DFT results

non-crystalline (ZnO)$_{0.79}$(SnO$_{2}$)$_{0.21}$
functional: r2SCAN+rVV10
remark: a learned potential made the glass
site-averaged O Born charge: -2.05 e
site-averaged Sn Born charge: 3.87 e
site-averaged Zn Born charge: 2.12 e

amorphous Si66Ti25Sr9 oxide
functional: r2SCAN+rVV10
remark: a learned potential made the glass
site-averaged O Born charge: -1.85 e
site-averaged Si Born charge: 3.47 e
site-averaged Sr Born charge: 2.50 e
site-averaged Ti Born charge: 4.07 e

non-crystalline (Al$_{2}$O$_{3}$)$_{0.62}$(La$_{2}$O$_{3}$)$_{0.38}$
functional: r2SCAN+rVV10
remark: a learned potential made the glass
site-averaged Al Born charge: 2.68 e
site-averaged La Born charge: 3.96 e
site-averaged O Born charge: -2.11 e

non-crystalline (ZnO)$_{0.471}$(Ga$_{2}$O$_{3}$)$_{0.216}$(WO$_{3}$)$_{0.222}$(In$_{2}$O$_{3}$)$_{0.092}$
functional: r2SCAN+rVV10
remark: a learned potential made the glass
site-averaged Ga Born charge: 2.95 e
site-averaged In Born charge: 3.36 e
site-averaged O Born charge: -1.98 e
site-averaged W Born charge: 5.19 e
site-averaged Zn Born charge: 2.20 e

non-crystalline As$_{22}$Sb$_{34}$Se$_{44}$ (at.%)
functional: r2SCAN+rVV10
remark: a learned potential made the glass
site-averaged As Born charge: 0.05 e
site-averaged Sb Born charge: 2.67 e
site-averaged Se Born charge: -2.09 e

non-crystalline (Ta$_{2}$O$_{5}$)$_{0.85}$(La$_{2}$O$_{3}$)$_{0.15}$
functional: r2SCAN+rVV10
remark: a learned potential made the glass
site-averaged La Born charge: 4.52 e
site-averaged O Born charge: -2.44 e
site-averaged Ta Born charge: 5.94 e

non-crystalline (HfO$_{2}$)$_{0.67}$(ZrO$_{2}$)$_{0.2}$(SiO$_{2}$)$_{0.13}$
functional: r2SCAN+rVV10
remark: a learned potential made the glass
site-averaged Hf Born charge: 4.97 e
site-averaged O Born charge: -2.41 e
site-averaged Si Born charge: 3.57 e
site-averaged Zr Born charge: 5.06 e

non-crystalline N$_{40}$Si$_{30}$B$_{15}$H$_{15}$ (2.541 g/cc)
functional: r2SCAN+rVV10
remark: a learned potential made the glass
site-averaged B Born charge: 1.84 e
site-averaged H Born charge: -0.45 e
site-averaged N Born charge: -2.49 e
site-averaged Si Born charge: 2.62 e